First-principles data

Compound  Symmetry  Case  Functional  Remark  Defect formation energy with EF halfway between the VBM and CBM [eV]
barium tellurite  P21/m  missing O atom, site 2e at 0.85 0.25 0.89, in the growth that favours it most  r2SCAN with HSE06 band edges  -  1.03
CsErCdTe3  Cmcm  Er on Cd's site, in the growth that favours it most  r2SCAN+rVV10 with HSE06 band edges  further charges may be stable  1.15
ordered CdSe0.5S0.5  P-4m2  antisite S on the Cd sublattice, in the growth that favours it most  r2SCAN+rVV10 with HSE06 band edges  -  2.08
Cd2SiAs4  Pnma  missing Si atom, in the growth that favours it most  r2SCAN with HSE06 band edges  further charges may be stable  1.30
ordered Hf0.75Zr0.25S2  R-3m  Al atom occupying a Zr lattice site, in the growth that favours it most  r2SCAN+rVV10 with HSE06 band edges  -  1.00
magnesium zinc sulfide (Mg2ZnS3)  Cc  antisite S on the Zn sublattice, in the growth that favours it most  r2SCAN with HSE06 band edges  -  2.28
magnesium aluminum selenide (Mg2Al2Se5)  P-3m1  missing Al atom, in the growth that favours it most  r2SCAN+rVV10 with HSE06 band edges  -  1.07
Ba2MgMoO6  Fm-3m  F on O's site, in the growth that favours it most  r2SCAN with HSE06 band edges  further charges may be stable  -0.95
ordered Cd0.125Zn0.875Se  F-43m  In atom occupying a Cd lattice site, in the growth that favours it most  r2SCAN with HSE06 band edges  further charges may be stable  -0.24
Ge2SeS  P21/m  Se on S's site, in the growth that favours it most  r2SCAN+rVV10 with HSE06 band edges  -  0.08
wurtzite beryllia  -  missing Be atom, in the growth that favours it most  r2SCAN with HSE06 band edges  further charges may be stable  -0.23
AlCuTeSe  Cc  N atom occupying a Te lattice site, in the growth that favours it most  r2SCAN with HSE06 band edges  -  2.16
platinum(IV) sulfide  R-3m  N atom occupying a S lattice site, in the growth that favours it most  r2SCAN+rVV10 with HSE06 band edges  -  3.72
zinc beryllium selenide (Zn3BeSe4)  I-42m  antisite Zn on the Be sublattice, in the growth that favours it most  r2SCAN with HSE06 band edges  -  0.05
Ga2BaSi2O8  C2/c  H interstitial, in the growth that favours it most  r2SCAN with HSE06 band edges  -  0.75
silver scandium indium oxide (Ag2ScInO4)  P-3m1  antisite In on the Ag sublattice, in equilibrium with the phases into which the crystal would decompose  r2SCAN with HSE06 band edges  further charges may be stable  3.00
barium tin oxide (Ba3Sn2O7)  I4/mmm  missing Ba atom, site 4e at 0 0 0.19, in the growth that favours it most  r2SCAN with HSE06 band edges  further charges may be stable  2.70
rubidium thulium oxide (RbTmO2)  R-3m  F atom occupying an O lattice site, in the growth that favours it most  r2SCAN with HSE06 band edges  further charges may be stable  0.17
chalcopyrite SnMgSb2  -  missing Sb atom, in the growth that favours it most  r2SCAN+rVV10 with HSE06 band edges  -  1.66
Cd2GeP4  Pnma  S on P's site, site 4c at 0.1 0.25 0.96, in the growth that favours it most  r2SCAN with HSE06 band edges  further charges may be stable  0.71
chalcopyrite magnesium silicon phosphide  -  Si self-interstitial, in the growth that favours it most  r2SCAN with HSE06 band edges  further charges may be stable  3.34
ordered W0.75Mo0.25S2  P-6m2  missing S atom, site 2h at 1/3 2/3 0.44, in the growth that favours it most  r2SCAN+rVV10 with HSE06 band edges  -  1.69
As2SO6  P21212  Sn on As's site, in the growth that favours it most  r2SCAN+rVV10 with HSE06 band edges  -  0.81
strontium nitrate  Pa-3  S atom occupying an O lattice site, in equilibrium with the phases into which the crystal would decompose  r2SCAN with HSE06 band edges  further charges may be stable  9.01
potassium triniobate  Cmcm  O self-interstitial, in the growth that favours it most  r2SCAN with HSE06 band edges  -  1.54
zinc rhodium selenide (ZnRh2Se4)  Fd-3m  Rh self-interstitial, in the growth that favours it most  r2SCAN with HSE06 band edges  further charges may be stable  2.15
magnesium tetraphosphide  P21/c  Si atom occupying a P lattice site, site 4e at 0.4 0.61 0.1, in the growth that favours it most  r2SCAN with HSE06 band edges  -  1.02
MgCaSrSbAs  Cmc21  Li atom occupying a Mg lattice site, in the growth that favours it most  r2SCAN+rVV10 with HSE06 band edges  -  0.42
TmOI  P4/nmm  interstitial I, in the growth that favours it most  r2SCAN+rVV10 with HSE06 band edges  further charges may be stable  3.58
zincblende gallium(III) nitride  F-43m  Mg atom occupying a Ga lattice site, in the growth that favours it most  r2SCAN with HSE06 band edges  further charges may be stable  1.05
15R-zinc(II) sulfide  -  missing Zn atom, site 3a at 0 0 0, in the growth that favours it most  r2SCAN with HSE06 band edges  further charges may be stable  1.08
AlTaO4  I41md  Ta vacancy, in the growth that favours it most  r2SCAN with HSE06 band edges  further charges may be stable  6.10